Computed values

ZrNiAs (P63/mmc) / r2SCAN / bulk modulus 163 GPa